Compound  Symmetry  Case  Theory  Intragrain lattice thermal conductivity along a for a grain size of 100 nm [W/(m·K)]  Phonon thermal conductivity in the b direction inside one 100 nm grain [W/(m·K)]  Single-grain lattice thermal conductivity κl (c axis, 100 nm grain) [W/(m·K)]
ZnGdAsO  P4/nmm  at 600 K  r²SCAN  3.2  3.2  0.86
magnesium sulfide (MgS)  R3m  at 300 K  r²SCAN  18  18  15
CsMgCl3  P63/mmc  at 300 K  r²SCAN+rVV10  0.55  0.55  3.8
NaAsS2  P2_1/c  at 300 K  r²SCAN  1.1  0.91  2.8
Ho2HgO4  C2/m  at 600 K  r²SCAN  2.3  1.9  2.1
MgSrBaTe3  Pnma  at 600 K  r²SCAN+rVV10  0.45  0.71  0.43